Calculated properties

Formula	Symmetry	Case	Theory	Remark	Result
P4/nmm NdSF(001) on Pbam PbZrO3(100)	-	-	r²SCAN+rVV10 with HSE06 band edges	4f levels left out	valence offset (film less substrate) -0.76 eV; conduction offset (film less substrate) -2.24 eV
Cu3GeO5	P2/m	-	DFT (r2SCAN)	-	density 6.19 g/cm³; energy above competing phases 17 meV/atom; cohesive energy 4.41 eV/atom
Zn3Cd2S2Te3	R3m	-	DFT (PBEsol)	-	bulk modulus 52 GPa
SnIrCoMg	F-43m	-	DFT (PBEsol)	-	bulk modulus 167 GPa
YLiAs2O7	C2	-	DFT (r2SCAN)	-	nearest neighbours (As–O) 1.66 Å; nearest neighbours (Y–O) 2.19 Å; nearest neighbours (Li–O) 2.20 Å
Sn2Mg2As3P	C2	Mg-site Li (Li_Mg)	r²SCAN+rVV10 with HSE06 band edges	-	transition level above valence band (0/-1) 0.04 eV; transition level below conduction band (0/-1) 1.44 eV
Fe2LuO4	Pm	-	r²SCAN+U	-	elastic constant (C46) 1.3 GPa
C14H8N2O2	P2_1/c	-	r²SCAN+rVV10	-	electrons per atom (filled shells, N 2p) 3.6; band centre from the valence band top (filled shells, N 2p) -3.80 eV
CuMn4Zr5	P4/mmm	-	r²SCAN+SOC	-	orbital moments (spins along c, Cu) 0.002 μB; orbital moments (spins along a, Cu) 0.005 μB
Ga2LiNaSi4O12	C2	-	hybrid DFT (HSE06)	-	calculated least direct gap 6.58 eV; calculated band gap with spin-orbit coupling 6.44 eV; density 3.79 g/cm³; energy above competing phases 29 meV/atom
amorphous Te-Se-Ge (32 at.% Se and 13 at.% Ge, balance Te)	-	-	r²SCAN+rVV10	a learned potential made the glass; this method failed its lab check; its conductivities tend to be low	Allen-Feldman thermal conductivity (600 K) 0.129 W/(m K)
Y2GeSi	P21/m	-	DFT (r2SCAN)	-	interband ε2 (3 eV) 16; interband ε2 (5 eV) 8.9
YCl	C2/m	-	HSE06+D3(BJ)	-	density of states within about 0.4 eV of the Fermi level 0.844 states/eV per atom
AlZnAu4Mg2	R-3m	-	DFT (r2SCAN)	-	bulk modulus 112 GPa
HfTe2	P6_3mc	-	r²SCAN+rVV10	-	interband onset 0.83 eV; plasmonic quality −ε1/ε2 at 633 nm 0.24; sunlight absorbed by an opaque piece 57 %; width of hyperbolic range 0.00 eV; mean interband ε2 from 800 to 2500 nm 8.9
Ca3C3I2	Cmcm	-	DFT (r2SCAN)	-	mean Bader basin volume (Ca) 14.2 Å³; mean Bader basin volume (C) 18.4 Å³; mean Bader basin volume (I) 40.6 Å³
Cu2SrP2	I4/mmm	-	DFT (r2SCAN)	-	permittivity at 633 nm (ε1) 6.9; permittivity at 633 nm (ε2) 13
ScRbSSe	R3m	-	SCAN+rVV10	-	hole mass (harmonic mean over directions) 0.471 m_e
LaGa(PO4)2	P-3	-	DFT (r2SCAN)	-	quadrupole coupling size (Ga) 7.75 MHz; highest NQR line (Ga) 3.87 MHz; field gradient Vzz (P) -0.68 ×10²¹ V/m²; field gradient's asymmetry (P) 0.00
SrTiN2	P4/nmm	-	HSE06 with spin-orbit coupling where it matters, at 300 K	-	density-of-states mass of the holes in HSE06 1.22 mₑ
NbKO3	P4mm	-	hybrid DFT (HSE06)	-	lowest optical phonon at the zone centre (negative if imaginary) -116.3 cm⁻¹
AuCoS2	R-3m	hole transport	r²SCAN+SOC	The undoped crystal's own electrons and holes change the coefficient by 10 μV/K or more up to 10¹⁹ per cm³ at 600 K and up to 10²⁰ at 900 K, and the second set's often at heavier doping and lower temperature too. Those values, of which some even have their sign reversed, hang on the gap, and on giving electrons and holes the same relaxation time. r2SCAN usually makes a gap too narrow. HSE06 gives these bands a gap of 1.19 eV	highest power factor over relaxation time (with a coefficient of at least 100 microvolt per K, 300 K) 6.3 ×10¹⁰ W/(m K² s)
GaInRh2	P4/mmm	-	DFT (r2SCAN)	-	nearest neighbours (Rh–Ga) 2.59 Å; nearest neighbours (Rh–In) 2.81 Å
Cu2GeTe3	Imm2	dilute Sb solute	r²SCAN+rVV10	it replaces Te	heat of solution at saturation 0.24 eV; change of volume -3.4 Å³ per solute atom